DFT results

WMoC in R3m by DFT-PBEsol => cell volume (hexagonal axes) 109.7 Å³, number of formula units Z 3
Bi5PSe3Te3 in P3m1 by GFN1-xTB (tight binding) => unit cell volume 321.7 Å³, number of atoms in the cell 12
ordered Hf0.25Ti0.75Si in Pmmm by DFT (LDA) => conventional cell volume 116.2 Å³, number of atoms in the cell 8
CaPtSi3 in I4mm by DFT-r2SCAN => unit cell volume 175.7 Å³, number of atoms in the cell 10
ordered MgSe0.75S0.25 in Pm-3m by SevenNet-l3i5+D3(BJ) (machine-learned potential) => unit-cell volume (8 atoms) 154.4 Å³
AgTiSnS4 in Imma by DFT-r2SCAN => unit cell volume (28 atoms) 597.0 Å³
smithsonite (ZnCO3) in R-3c by r2SCAN+D4 => volume of the conventional unit cell (hexagonal axes, 30 atoms) 277.5 Å³
AlN in Fm-3m by PET-OMat-S (machine-learned potential) => unit cell volume 67.33 Å³, number of formula units Z 4
CsKBiF6 in P3m1 by DFT-r2SCAN => volume of the unit cell 164.6 Å³, number of formula units Z 1, volume per atom 18.29 Å³
Ta6SnGe in Pm-3 by DFT-r2SCAN => conventional cell volume 142.5 Å³, number of formula units Z 1, volume per atom 17.81 Å³
PbHg3S4 in P-43m by HISS => cell volume (8 atoms) 221.0 Å³
NiMoN2 in P63/mmc by DFT-r2SCAN => unit-cell volume 75.28 Å³, number of formula units Z 2